First-principles data

cubic Sc4Rh7Sb6 (scandium rhodium antimonide) in Im-3m, no. 229, 121Sb Mössbauer spectrum by r²SCAN → isomer shift at Sb nuclei (InSb standard) 1.80 mm/s, Sb quadrupole interaction eQV_zz -2.61 mm/s, main component Vzz of the EFG tensor at Sb 5.96 ×10²¹ V/m², electric field gradient asymmetry η at the antimony nucleus 0.00
orthorhombic intermetallic MgCu5 in Cmmm, no. 65 by r²SCAN → 400–700 nm absorption cross section per volume of a sphere in water in the small-particle limit 30 μm²/μm³, 700–1350 nm absorption cross section per volume of a sphere in water in the small-particle limit 1.0 μm²/μm³
vysotskite (PdS) in P42/m, As on S's site by r²SCAN with HSE06 band edges → (0/1+) thermodynamic transition level above the valence band edge 0.74 eV, donor ionization energy (0/1+) 0.11 eV, acceptor ionization energy (1-/0) 0.85 eV, (1-/0) thermodynamic transition level below the conduction band edge 0.01 eV
SnP2N4 in Cmm2 by r²SCAN → P–N nearest-neighbor distance 1.57 Å, Sn–N nearest-neighbor distance 2.23 Å
V2S5 in Pmmn by HSE06+D3(BJ) → atomic volume 23 Å³ per atom
Rb2PbCoO4 in I-4 by r²SCAN+U → net spin moment 0.4 μ_B/atom
Mg4ZnS3Se2 in Cm by HSE06 → theoretical bandgap energy 3.6 eV
hexagonal Zn (0001)/rhombohedral KNdS2 (10-14) stack by r²SCAN+rVV10 → minimum distance across the interface d_min 2.40 Å, interface dipole potential step ΔV 1.16 eV
wurtzite GaN in P63mc, Sc on Ga's site next to interstitial H by HSE06 → binding energy of the complex (positive if bound) for Sc_Ga^0 + H_i^1+ -> (Sc_Ga-H_i)^1+ 0.47 eV, binding energy of the complex (positive if bound) for Sc_Ga^0 + H_i^1- -> (Sc_Ga-H_i)^1- 0.62 eV
trigonal SrCa2Te3 (strontium calcium telluride) in P-3m1, no. 164 by r²SCAN shifted to the HSE06 gap with spin–orbit coupling → ordinary-ray index of refraction at a wavelength of 589 nm 2.56, c-axis refractive index at 589 nm 2.57
monoclinic AlScIn2N4 (aluminum scandium indium nitride) in P2/m, no. 10 by PBEsol → static εr 42
kesterite-type CZTS by r²SCAN (remark: signs depend on the cell's orientation) → d14 -3.7 pC/N, d15 -0.9 pC/N, d31 -0.8 pC/N, d36 -4.8 pC/N